Calculated properties

compound  symmetry  theory  result
Zr5AgPb3  P6_3/mcm, No. 193  r2SCAN meta-GGA  elastic constant (C11) 191 GPa; elastic constant (C12) 86.7 GPa; elastic constant (C13) 54.6 GPa; elastic constant (C33) 203 GPa; elastic constant (C44) 41.8 GPa
PrNiGe  Pnma, No. 62  r2SCAN meta-GGA  elastic constant (C12) 52.6 GPa; elastic constant (C13) 42.0 GPa; elastic constant (C22) 171 GPa; elastic constant (C23) 81.6 GPa; elastic constant (C33) 86.2 GPa
Ba2CrSbO6  Fm-3m, No. 225  r²SCAN+U  elastic constant (C11) 298 GPa; elastic constant (C12) 93.8 GPa; elastic constant (C44) 118 GPa
LaPd6Ge4  P-6m2  r2SCAN meta-GGA  elastic constant (C11) 204 GPa; elastic constant (C12) 122 GPa; elastic constant (C13) 119 GPa; elastic constant (C33) 191 GPa; elastic constant (C44) 44.4 GPa
Sr4MnN4  Pnma  r2SCAN meta-GGA  elastic constant (C44) 39.3 GPa; elastic constant (C55) 28.9 GPa; elastic constant (C66) 31.6 GPa
La2C2Te  C2/c, No. 15  r2SCAN meta-GGA  elastic constant (C11) 112 GPa; elastic constant (C12) 53.0 GPa; elastic constant (C13) 45.1 GPa; elastic constant (C22) 89.6 GPa; elastic constant (C23) 50.1 GPa; elastic constant (C33) 102 GPa
NbV6Mo2  C2/m, No. 12  r2SCAN meta-GGA  elastic constant (C46) 0.3 GPa
Hf2ZrNi4As4  Pm  r2SCAN meta-GGA  elastic constant (C46) -0.4 GPa
Y2V2Si2C  C2/m, No. 12  r2SCAN meta-GGA  elastic constant (C44) 109 GPa; elastic constant (C55) 77.1 GPa; elastic constant (C66) 76.9 GPa; elastic constant (C15) 20.7 GPa; elastic constant (C25) -2.3 GPa; elastic constant (C35) -3.6 GPa
Fe3Al  P4/mmm  r2SCAN meta-GGA  elastic constant (C11) 179 GPa; elastic constant (C12) 174 GPa; elastic constant (C13) 103 GPa; elastic constant (C33) 241 GPa; elastic constant (C44) 93.6 GPa; elastic constant (C66) 131 GPa
Sc2Pt9Zn  P4/mmm, No. 123  r2SCAN meta-GGA  elastic constant (C11) 313 GPa; elastic constant (C12) 175 GPa; elastic constant (C13) 181 GPa; elastic constant (C33) 311 GPa; elastic constant (C44) 113 GPa; elastic constant (C66) 108 GPa
Sr4TiN4  P-1, No. 2  r2SCAN meta-GGA  elastic constant (C45) -6.6 GPa; elastic constant (C46) 3.1 GPa; elastic constant (C56) 1.0 GPa